delafossite AgInO2 [R-3m], Ag 3d5/2 core level by HSE06 hybrid DFT → VBM-referenced binding energy (BE) 364.77 eV
orthorhombic BaCu2Se2(101) deposited on trigonal GST(0001) by r2SCAN+rVV10 with HSE06 band edges → conduction band discontinuity ΔE_c (positive if higher in BaCu2Se2) 1.27 eV
orthorhombic BiPaCl8 [Pnma] by rev-vdW-DF2 → theoretical density 3.71 g/cm³, energy relative to competing phases 48 meV atom⁻¹
Li3BP2O8 [P-1], holes by r2SCAN with spin–orbit coupling (remark: The holes are so heavy that they may hop rather than move in bands, which the calculation assumes) → thermopower at 300 K for a doping level of 1e+18 cm⁻³ 742 uV/K, thermopower at 300 K for a doping level of 1e+19 cm⁻³ 544 uV/K, thermopower at 300 K for a doping level of 1e+20 cm⁻³ 346 uV/K, thermopower at 300 K for a doping level of 1e+21 cm⁻³ 152 uV/K
orthorhombic GaAl2PSb2(100) surface [Imm2], 4.2 Å thick layer by DFT (PBEsol) → specific surface energy 0.54 J/m^2
tetragonal YMn4In4Al4 [I4/mmm] by r2SCAN meta-GGA → net magnetic moment μ 1.02 μB/atom
monoclinic SnPb3Ge8 [Cm] by DFT (PBEsol) → atomic volume 27.8 Å³ per atom
monoclinic Ba2LaBiO6 [C2/m], free holes by r2SCAN with spin–orbit coupling → thermopower at 600 K for a doping level of 1e+18 cm⁻³ 814 uV/K, thermopower at 600 K for a doping level of 1e+19 cm⁻³ 616 uV/K, thermopower at 600 K for a doping level of 1e+20 cm⁻³ 418 uV/K, thermopower at 600 K for a doping level of 1e+21 cm⁻³ 228 uV/K
tetragonal La2MnAgAs2O2 [P-4m2] by r2SCAN meta-GGA → spontaneous magnetization 0.30 T, spin polarization ratio at the Fermi level 100 %
triclinic C12H8Hg2I4N6 [P-1] by r2SCAN+rVV10 → VB1–VB2 splitting 0.25 eV
AgZnPO4 [I-4] by r2SCAN meta-GGA → B_0 82 GPa
rhombohedral Nd(HCO2)3 (neodymium formate) [R3m] by r2SCAN meta-GGA → B_0 84 GPa
tetragonal ordered Mg0.5Zn0.5Se0.25Te0.75 [P-4m2], with the lattice vectors of Cd2Zn2SeTe3 by r2SCAN meta-GGA → min. optical phonon freq. at Γ (imag. as negative) 45.42 cm⁻¹
Y3Au2Al4 [C2/m] by r2SCAN meta-GGA → Y 4d partial density of states at the Fermi level per eV per Y atom 0.67, Au 5d partial density of states at the Fermi level per eV per Au atom 0.068, Al 3p partial density of states at the Fermi level per eV per Al atom 0.20
monoclinic Mg4SnSe6 [Cc], missing selenium atom, lattice site 4a (0.12 0.27 0.29), growth environment most favourable for its incorporation by r2SCAN+rVV10 with HSE06 band edges (remark: further charges may be stable) → E_form (E_F at midgap) 0.82 eV
V2Ni3 [I4/mmm], on the lattice of V2Pd3 by DFT (PBEsol) → min. optical phonon freq. at Γ (imag. as negative) 85.81 cm⁻¹
CsV3O8 [P21/m], at 300 K by r2SCAN meta-GGA → lattice thermal conductivity 1.7 W/mK, lattice contribution to thermal conductivity in the isotopically pure limit 1.7 W/mK, lattice thermal conductivity of a polycrystal with 100 nm grains 1.4 W/mK, thermal diffusivity of the lattice 0.80 mm²/s, volumetric heat capacity at constant volume 2.06 MJ/(m³ K), specific-heat-weighted anharmonic phonon linewidth in percent of frequency 2.6
C9H13ClO4 [P21] by r2SCAN with spin–orbit coupling → spin-splitting energy ΔE (VB) 0.00 meV, spin-orbit-induced spin splitting in the conduction band 0.00 meV
monoclinic SrPd7Bi2P2 [C2/m] by r2SCAN meta-GGA → ε′(633 nm) -0.28, absorptive part ε_2 of the complex permittivity for 633 nm light 16
triclinic C6H2N2S2 [P-1] by r2SCAN+rVV10 → mean Bader effective charge Q_B of C 0.23 e, mean Bader effective charge Q_B of H 0.18 e, mean Bader effective charge Q_B of N -1.28 e, mean Bader effective charge Q_B of S 0.42 e
rhombohedral Sc5Pt4Hg [R-3m] by r2SCAN meta-GGA → elastic shear modulus 35 GPa, Young's modulus 96 GPa
B-type scandium oxide, -1.5% strain applied along the [001] axis by HSE06 hybrid DFT → calculated VBM–CBM gap 5.26 eV; vs lab value: unstrained Sc2O3 (Ia-3): band gap 5.7 eV
Ca2Zn2GeSn [P-6m2] by HSE06 hybrid DFT → formation energy from the elements -0.52 eV per atom
monoclinic Mg2Cu3Ga2 [C2/m] by r2SCAN meta-GGA → electronic density of states at the Fermi level N(E_F) 0.23 per eV per atom